Task: estimate the r²SCAN+rVV10 shifted to the HSE06 gap result for GaNaI₂ (No. 123).
Answer: long-wavelength limit of the optical refractive index n_∞ 2.44, ε_∞ 5.97, 589 nm refractive index 2.85, static electronic birefringence 0.015, birefringence value (Δn) at λ = 589 nm 0.073 and photon energy at which the direct absorption coefficient reaches 1 μm⁻¹ 2.01 eV

Task: estimate the r²SCAN+rVV10 shifted to the HSE06 gap result for NpBa₂Se₄ (No. 55).
Answer: long-wavelength limit of the optical refractive index n_∞ 2.37, ε_∞ 5.61, 589 nm refractive index 2.60, static electronic birefringence 0.066, birefringence value (Δn) at λ = 589 nm 0.128 and photon energy at which the direct absorption coefficient reaches 1 μm⁻¹ 2.16 eV

Q: What does r²SCAN+U shifted to the HSE06 gap give for Mg2CoV2O8 (Cmce)?
A: The long-wavelength limit of the optical refractive index n_∞ is 2.09, the ε_∞ is 4.37, the 589 nm refractive index is 2.17, the static electronic birefringence is 0.110, the birefringence value (Δn) at λ = 589 nm is 0.128 and the Abbe number is 20.

Task: estimate the r²SCAN+rVV10 shifted to the HSE06 gap result for NpLiRbSe₃ (No. 11).
Answer: long-wavelength limit of the optical refractive index n_∞ 2.26, ε_∞ 5.13, 589 nm refractive index 2.50, static electronic birefringence 0.232, birefringence value (Δn) at λ = 589 nm 0.422 and photon energy at which the direct absorption coefficient reaches 1 μm⁻¹ 2.21 eV

Task: estimate the r²SCAN+rVV10 shifted to the HSE06 gap result for Cs2SiSe4 (C2/m).
Answer: long-wavelength limit of the optical refractive index n_∞ 2.13, ε_∞ 4.54, 589 nm refractive index 2.26, static electronic birefringence 0.334, birefringence value (Δn) at λ = 589 nm 0.444 and Abbe number 11

Task: estimate the r²SCAN+rVV10 shifted to the HSE06 gap result for CdGdKTe₃ (No. 63).
Answer: long-wavelength limit of the optical refractive index n_∞ 2.59, ε_∞ 6.70, 589 nm refractive index 2.90, static electronic birefringence 0.115, birefringence value (Δn) at λ = 589 nm 0.218 and photon energy at which the direct absorption coefficient reaches 1 μm⁻¹ 2.45 eV

Task: estimate the r²SCAN shifted to the HSE06 gap result for PaSc₂Na₂S₆ (No. 12).
Answer: long-wavelength limit of the optical refractive index n_∞ 2.32, ε_∞ 5.36, 589 nm refractive index 2.09, static electronic birefringence 0.289, birefringence value (Δn) at λ = 589 nm 0.110 and photon energy at which the direct absorption coefficient reaches 1 μm⁻¹ 1.64 eV

Task: estimate the r²SCAN shifted to the HSE06 gap result for BaCa2Ti2H14 (I4/mmm).
Answer: long-wavelength limit of the optical refractive index n_∞ 2.18, ε_∞ 4.75, 589 nm refractive index 2.29, static electronic birefringence 0.227, birefringence value (Δn) at λ = 589 nm 0.326 and photon energy at which the direct absorption coefficient reaches 1 μm⁻¹ 3.30 eV